HSE06 hybrid DFT gives NdPuZn2Sb2O2 (No. 99) (remark: 4f levels left out) a calculated smallest direct band-gap energy Eg,dir of 0.74 eV. r2SCAN meta-GGA predicts that amorphous Ni0.54Ti0.27Hf0.19 (remark: a learned potential made the glass) has an isochoric specific heat capacity from harmonic phonons at 100 K of 0.198 kJ/(kg K), an isochoric specific heat capacity from harmonic phonons at 150 K of 0.252 kJ/(kg K), an isochoric specific heat capacity from harmonic phonons at 200 K of 0.277 kJ/(kg K), an isochoric specific heat capacity from harmonic phonons at 250 K of 0.290 kJ/(kg K), an isochoric specific heat capacity from harmonic phonons at 300 K of 0.298 kJ/(kg K) and an isochoric specific heat capacity from harmonic phonons at 400 K of 0.306 kJ/(kg K). G0W0+BSE gives HfAl2F8 (No. 12) (biaxially strained by -1% in the (010) plane) a binding energy of the first direct exciton of 1.520 eV, a lowest bright exciton energy of 5.143 eV and a BSE refractive index at 589 nm of 1.562. GGA-PBEsol predicts that LaIn2Al (No. 123) has a cell volume per atom of 25 Å^3/atom. isotropic Eliashberg theory in PBEsol gives TlIn8Pb2 (No. 139) a superconducting Tc within the isotropic approximation to Eliashberg theory of 3.8 K. r2SCAN meta-GGA predicts that Pd12Au3Ge (P4/mmm) has a cell volume per atom of 15 Å^3/atom. r2SCAN+rVV10 gives CdB3O3(OH)5·H2O (P-1) a mean Cd Bader volume of 13.7 Å3, a mean H Bader volume of 1.8 Å3, a mean B Bader volume of 1.3 Å3 and a mean O Bader volume of 14.9 Å3. r2SCAN+rVV10 and r2SCAN gives InAsS4 (I-4) a second-order elastic constant C11 of 37.1 GPa, a second-order elastic constant C12 of 7.6 GPa, a second-order elastic constant C13 of 23.2 GPa, a second-order elastic constant C33 of 35.4 GPa, a second-order elastic constant C44 of 21.2 GPa and a second-order elastic constant C66 of 12.2 GPa. r2SCAN+rVV10 gives Pm-3m LaCd(100) on P-31m CaSb2O6(10-11) a minimum interfacial distance of 2.18 Å and an interface dipole of -1.52 eV. r2SCAN meta-GGA predicts that amorphous Cu0.74Y0.26 (remark: a learned potential made the glass) has an isochoric specific heat capacity from harmonic phonons at 500 K of 0.350 kJ/(kg K) and an isochoric specific heat capacity from harmonic phonons at 600 K of 0.352 kJ/(kg K). r2SCAN meta-GGA predicts that Pd6BiSe2 (No. 107) has a bare intraband plasma frequency ħω_p of 3.55 eV, a lowest principal unscreened plasma frequency of 1.42 eV, a −ε′/ε″ (633 nm) of 0.24, a solar-weighted absorptance of an optically thick sample of 40 %, a visible light transmittance of a 10 nm film of 27 % and a width of the hyperbolic region of 0.00 eV. PET-OMat-S (machine-learned potential) gives MgZrRuAg (No. 99) a c44 of 46.35 GPa, an isotropic Poisson ratio (VRH) of 0.337, a polycrystalline longitudinal sound velocity of 4.253 km/s, a polycrystalline shear wave velocity of 2.108 km/s and a θD from elastic constants of 267.2 K.